First-principles data

beta-B$_{2}$O$_{3}$, S dopant on an O site, crystallographic site 4a located at 0, 0.25, 0.93 / r2SCAN with HSE06 band edges / FWHM at 300 K of the luminescence from electron capture by a centre of charge +1: 0.84 eV
Mg2GeO4 (Fd-3m), Ge on Mg's site / r2SCAN with HSE06 band edges (remark: further charges may be stable) / luminescence band width at 300 K for capture of a hole by the defect with charge 0: 0.74 eV